{"compound": "TiYGe", "space_group": "I4/mmm", "system": "neutral antisite titanium on the yttrium sublattice (Ti_Y), 30-atom simulation cell, with respect to the elemental phases", "method": "SevenNet-l3i5 (machine-learned potential)", "defect formation energy [eV]": 0.65}
{"compound": "Cu3Ca6Ge5", "space_group": "Cm", "method": "DFT (r2SCAN)", "plasma frequency [eV]": 2.39, "rms Fermi velocity [×10⁵ m/s]": 3.67, "resistivity times mean free path [×10⁻¹⁶ Ω m²]": 36.8, "lowest plasma frequency [eV]": 0.74, "highest plasma frequency [eV]": 3.46, "resistivity times mean free path along best axis [×10⁻¹⁶ Ω m²]": 18.2}
{"compound": "Zn2TeS", "space_group": "R3m", "method": "HSE06+D3", "energy of formation [eV/atom]": -0.67}
{"compound": "RhNiO4", "space_group": "I41md", "method": "r2SCAN+U", "magnetisation [T]": 0.15, "spin polarisation at Fermi level [%]": 22}
{"compound": "CuRuZr4", "space_group": "Cmmm", "method": "DFT (r2SCAN)", "colour CIELAB (L*)": 81, "colour CIELAB (a*)": 0.00, "colour CIELAB (b*)": 2, "colour CIELAB (C*)": 2}
{"compound": "V2Tl2O7", "space_group": "Fd-3m", "method": "r2SCAN+rVV10", "remark": "the magnetic order is undecided", "largest atomic moment [μB]": 0.12, "magnetisation [T]": 0.02, "size of the spin polarisation at Fermi level [%]": 57, "lead of parallel spins over the best other order [meV per magnetic atom]": 2}
{"compound": "NbTa2Sc3C6", "space_group": "C2/m", "method": "DFT (r2SCAN)", "volume [Å³/atom]": 11.7}
{"compound": "Cs4OI2", "space_group": "I4/mmm", "method": "r2SCAN+rVV10", "distance to the next valence band [eV]": 0.00}
{"compound": "Cd5HgO6", "space_group": "C2/m", "method": "r2SCAN + SOC", "remark": "The undoped crystal's own electrons and holes change the coefficient by 10 μV/K or more up to 10²¹ per cm³ at 300 K, up to 10²¹ at 600 K and up to 10²¹ at 900 K, and the second set's often at heavier doping and lower temperature too. Those values hang on the overlap, and on giving electrons and holes the same relaxation time. r2SCAN can close a real gap", "undoped conductivity over relaxation time (300 K) [×10¹⁸ per Ω m s]": 14, "undoped conductivity over relaxation time (600 K) [×10¹⁸ per Ω m s]": 20, "undoped conductivity over relaxation time (900 K) [×10¹⁸ per Ω m s]": 24}
{"compound": "Sn3Ga2Sr2", "space_group": "Cmcm", "system": "Mössbauer hyperfine parameters of 119Sn", "method": "DFT (r2SCAN)", "mean isomer shift against CaSnO3 or SnO2 [mm/s]": 2.20}
{"compound": "Cs3Rh2F9", "space_group": "P63/mmc", "system": "at 300 K", "method": "DFT (r2SCAN)", "frequency below which heat is carried (50%) [cm-1]": 23, "frequency below which heat is carried (90%) [cm-1]": 76}
{"compound": "Au3IrLa2Ge4", "space_group": "P4mm", "method": "PBEsol + SOC", "phonon-limited resistivity at 300 K [μΩ cm]": 31.0}
{"compound": "GaPtTi2", "space_group": "P4/mmm", "method": "DFT (r2SCAN)", "bulk modulus [GPa]": 161}
{"compound": "RhCaP2O7", "space_group": "Imma", "method": "DFT (r2SCAN)", "net moment [μB/atom]": 0.03}
{"compound": "WAs2", "space_group": "C2/m", "method": "WC", "remark": "doubtful: it includes the strain energy of another functional's geometry", "energy of formation [eV/atom]": -0.11}
{"compound": "Sc4Ni3Ga", "space_group": "R-3m", "method": "DFT (r2SCAN)", "energy of formation [eV/atom]": -0.51}
{"compound": "TaLiNa2S4", "space_group": "P-42m", "system": "under uniaxial strain of +2% in the [100] direction, other dimensions fixed", "method": "EV93", "computed band gap [eV]": 3.35}
{"compound": "ordered Mg0.5Zn0.5O", "space_group": "R-3m", "method": "DFT (r2SCAN)", "elastic constant (C11) [GPa]": 329, "elastic constant (C12) [GPa]": 112, "elastic constant (C13) [GPa]": 97.4, "elastic constant (C33) [GPa]": 341, "elastic constant (C44) [GPa]": 75.6, "elastic constant (C14) [GPa]": -27.7}
{"compound": "VClF2", "space_group": "C2/m", "method": "r2SCAN+U+rVV10", "density [g/cm³]": 3.10, "energy above competing phases [meV/atom]": 36}
{"compound": "ZnPt2Ta", "space_group": "P4/mmm", "method": "DFT (r2SCAN)", "colour CIELAB (L*)": 80, "colour CIELAB (a*)": 0.00, "colour CIELAB (b*)": 2, "colour CIELAB (C*)": 2}
{"compound": "V2CuCaO7", "space_group": "P2/c", "method": "r2SCAN+U", "mean Bader charge (Ca) [e]": 1.66, "mean Bader charge (Cu) [e]": 1.28, "mean Bader charge (V) [e]": 2.30, "mean Bader charge (O) [e]": -1.08}
{"compound": "Ag2Al2Te3Se", "space_group": "C2", "method": "r2SCAN + SOC", "undoped Seebeck coefficient (best conducting, 900 K) [μV/K]": -579, "undoped Seebeck coefficient (second, 900 K) [μV/K]": -621, "undoped Seebeck coefficient (third, 900 K) [μV/K]": -630}
{"compound": "Ir4RhCr3", "space_group": "I4/mmm", "method": "DFT (r2SCAN)", "plasma frequency [eV]": 4.45, "rms Fermi velocity [×10⁵ m/s]": 3.78, "resistivity times mean free path [×10⁻¹⁶ Ω m²]": 10.3, "lowest plasma frequency [eV]": 2.67, "highest plasma frequency [eV]": 5.11, "resistivity times mean free path along best axis [×10⁻¹⁶ Ω m²]": 7.91}
{"compound": "CsLuCdTe3", "space_group": "Cmcm", "method": "r2SCAN+rVV10", "energy of formation [eV/atom]": -1.24}
{"compound": "CPN3", "space_group": "P3", "method": "r2SCAN+rVV10", "density [g/cm³]": 1.66, "energy above competing phases [meV/atom]": 255, "cohesive energy [eV/atom]": 5.13, "states at Fermi level [per eV per atom]": 0.09}
{"compound": "A15 Cr3Si", "system": "biaxially strained by -2% in the (111) plane", "method": "hybrid DFT (HSE06)", "lowest optical phonon at the zone centre (negative if imaginary) [cm⁻¹]": 227.7}
{"compound": "PdErP", "space_group": "Pnma", "system": "conduction electrons", "method": "r2SCAN + SOC", "remark": "The undoped crystal's own electrons and holes change the coefficient by 10 μV/K or more up to 10²⁰ per cm³ at 300 K, up to 10²⁰ at 600 K and up to 10²⁰ at 900 K, and the second set's often at heavier doping and lower temperature too. Those values hang on the overlap, and on giving electrons and holes the same relaxation time. r2SCAN can close a real gap. In the DFT code and without spin-orbit coupling, HSE06 gives these bands no gap", "Seebeck coefficient at 600 K (doping 1e+18 per cm³) [μV/K]": -28, "Seebeck coefficient at 600 K (doping 1e+19 per cm³) [μV/K]": -40, "Seebeck coefficient at 600 K (doping 1e+20 per cm³) [μV/K]": -118, "Seebeck coefficient at 600 K (doping 1e+21 per cm³) [μV/K]": -80}
{"compound": "C4H12Cu3Mo2N2O10", "space_group": "P-1", "method": "r2SCAN+U+rVV10", "distance to the next valence band of its spin [eV]": 0.10}
{"compound": "Ba3Ni", "space_group": "Cmmm", "method": "r2SCAN+rVV10", "cohesive energy [eV/atom]": 2.80, "density [g/cm³]": 4.11}
{"compound": "MnH2I5", "space_group": "P1", "method": "r2SCAN+U+rVV10 shifted to the HSE06 gap", "refractive index at long wavelengths": 2.82, "electronic permittivity": 7.97, "birefringence at long wavelengths": 1.485, "birefringence at 589 nm": 0.955, "onset of direct absorption at 1 per μm [eV]": 0.93}
{"compound": "LaKSiS4", "space_group": "P21", "method": "r2SCAN+rVV10", "rms displacement along one axis at 0 K (K) [Å]": 0.069, "rms displacement along one axis at 0 K (La) [Å]": 0.040, "rms displacement along one axis at 0 K (Si) [Å]": 0.050, "rms displacement along one axis at 0 K (S) [Å]": 0.057}
{"compound": "Bi2SnBa5", "space_group": "Pnma", "method": "r2SCAN+rVV10", "energy above hull [meV/atom]": 9, "cohesive energy [eV/atom]": 3.49, "density [g/cm³]": 5.79, "formation energy with spin-orbit coupling [eV/atom]": -1.024}